DFT results

Q: What does DFT-r2SCAN give for NbRhZn$_{2}$ (space group F-43m, No. 216)?
A: The 4d-projected local density of states at the Fermi level per eV per niobium atom is 0.14, the 4d-projected local density of states at the Fermi level per eV per rhodium atom is 0.094 and the 3d-projected local density of states at the Fermi level per eV per zinc atom is 0.002.

Q: What does DFT-r2SCAN give for V$_{2}$MoRh$_{9}$ (space group R3m, No. 160)?
A: The 3d-projected local density of states at the Fermi level per eV per vanadium atom is 0.50, the 4d-projected local density of states at the Fermi level per eV per molybdenum atom is 0.46 and the 4d-projected local density of states at the Fermi level per eV per rhodium atom is 0.58.

Q: What does DFT-r2SCAN give for HfZrSi2 (space group Amm2)?
A: The 5d-projected local density of states at the Fermi level per eV per hafnium atom is 0.34, the 4d-projected local density of states at the Fermi level per eV per zirconium atom is 0.39 and the 3p-projected local density of states at the Fermi level per eV per silicon atom is 0.058.

Task: estimate the r2SCAN+rVV10 result for Y$_{6}$Ge$_{2}$As$_{3}$Te (space group C2/m, No. 12).
Answer: 4d-projected local density of states at the Fermi level per eV per yttrium atom 0.26, 4s-projected local density of states at the Fermi level per eV per germanium atom 0.003, 4p-projected local density of states at the Fermi level per eV per germanium atom 0.75, 4s-projected local density of states at the Fermi level per eV per arsenic atom 0.002, 4p-projected local density of states at the Fermi level per eV per arsenic atom 0.13 and 5s-projected local density of states at the Fermi level per eV per tellurium atom 0.001